Crystal; Space group; Theory; Result
SnTaSe2; P-6m2; r2SCAN+rVV10; "flat-surface solar absorptance 50 %; localised surface plasmon Q factor (−ε1/ε2) for 633 nm light 0.13; R(633 nm) 51 %; visible light transmission (VLT) at 10 nm film thickness 45 %; polarization-dependent reflectance difference (633 nm) 16 points; intermediate-to-maximum principal plasma frequency ratio 1"
CsTh2S6; Immm; r2SCAN+rVV10; "flat-surface solar absorptance 65 %; localised surface plasmon Q factor (−ε1/ε2) for 633 nm light 0.00; R(633 nm) 28 %; polarization-dependent reflectance difference (633 nm) 29 points"
413 MAX phase AlTi₄N₃; -; r2SCAN; "flat-surface solar absorptance 39 %; localised surface plasmon Q factor (−ε1/ε2) for 800 nm light 0.00; R(800 nm) 60 %; visible light transmission (VLT) at 10 nm film thickness 22 %; polarization-dependent reflectance difference (800 nm) 4 points; intermediate-to-maximum principal plasma frequency ratio 0.96"
BiSbTe; P4/nmm; r2SCAN+rVV10; "flat-surface solar absorptance 34 %; localised surface plasmon Q factor (−ε1/ε2) for 250 nm light 1.10; intermediate-to-maximum principal plasma frequency ratio 1"
Ca1 Cd2 Pd2; I4/mmm; r2SCAN; "flat-surface solar absorptance 30 %; localised surface plasmon Q factor (−ε1/ε2) for 633 nm light 0.99; R(633 nm) 69 %; visible light transmission (VLT) at 10 nm film thickness 38 %; polarization-dependent reflectance difference (633 nm) 0 points; intermediate-to-maximum principal plasma frequency ratio 1"
Al3 Ti1 Y2; R3̄m; r2SCAN; "flat-surface solar absorptance 43 %; localised surface plasmon Q factor (−ε1/ε2) for 555 nm light 0.05; R(555 nm) 53 %; visible light transmission (VLT) at 10 nm film thickness 25 %; polarization-dependent reflectance difference (555 nm) 2 points; intermediate-to-maximum principal plasma frequency ratio 1"
LiPtBi; F-43m; r2SCAN; "flat-surface solar absorptance 32 %; localised surface plasmon Q factor (−ε1/ε2) for 633 nm light 1.84; R(633 nm) 77 %; visible light transmission (VLT) at 10 nm film thickness 56 %; polarization-dependent reflectance difference (633 nm) 0 points; average interband ε2 from 800 to 2500 nm 17.8"
Zr2Al4C5; R-3m; r2SCAN; "flat-surface solar absorptance 64 %; localised surface plasmon Q factor (−ε1/ε2) for 633 nm light 0.00; R(633 nm) 46 %; visible light transmission (VLT) at 10 nm film thickness 47 %; polarization-dependent reflectance difference (633 nm) 5 points; intermediate-to-maximum principal plasma frequency ratio 1"
SnSbTe2; R-3m; r2SCAN; "flat-surface solar absorptance 20 %; localised surface plasmon Q factor (−ε1/ε2) for 300 nm light 2.65; R(300 nm) 77 %; visible light transmission (VLT) at 10 nm film thickness 18 %; polarization-dependent reflectance difference (300 nm) 12 points"
B1 Ni4 Pd2 Sc2; P4/mmm; r2SCAN; "flat-surface solar absorptance 41 %; localised surface plasmon Q factor (−ε1/ε2) for 633 nm light 0.01; R(633 nm) 59 %; visible light transmission (VLT) at 10 nm film thickness 19 %"
Bi1 Hg1 Na2; Fm3̄m; r2SCAN+rVV10; "flat-surface solar absorptance 36 %; localised surface plasmon Q factor (−ε1/ε2) for 800 nm light 1.04; intermediate-to-maximum principal plasma frequency ratio 1"
YSbTe4; P4/nmm; r2SCAN+rVV10; "flat-surface solar absorptance 33 %; localised surface plasmon Q factor (−ε1/ε2) for 633 nm light 1.19; R(633 nm) 68 %"
ordered Sr₀.₅Ca₃.₅Pd; P4mm; r2SCAN; "flat-surface solar absorptance 28 %; localised surface plasmon Q factor (−ε1/ε2) for 633 nm light 1.88; R(633 nm) 76 %; visible light transmission (VLT) at 10 nm film thickness 62 %; polarization-dependent reflectance difference (633 nm) 0 points; average interband ε2 from 800 to 2500 nm 37.4"
BaIn6; Cmmm; r2SCAN; "flat-surface solar absorptance 25 %; localised surface plasmon Q factor (−ε1/ε2) for 633 nm light 0.95; R(633 nm) 76 %; visible light transmission (VLT) at 10 nm film thickness 20 %; polarization-dependent reflectance difference (633 nm) 11 points"
As1 Na6 Pd2; P6̄2m; r2SCAN; "flat-surface solar absorptance 45 %; localised surface plasmon Q factor (−ε1/ε2) for 633 nm light 0.13; R(633 nm) 61 %; visible light transmission (VLT) at 10 nm film thickness 41 %; polarization-dependent reflectance difference (633 nm) 25 points; intermediate-to-maximum principal plasma frequency ratio 0.37"
BaPd2P2; P4/mmm; r2SCAN; "flat-surface solar absorptance 54 %; localised surface plasmon Q factor (−ε1/ε2) for 532 nm light 0.00; R(532 nm) 31 %; visible light transmission (VLT) at 10 nm film thickness 52 %; polarization-dependent reflectance difference (532 nm) 0 points; intermediate-to-maximum principal plasma frequency ratio 1"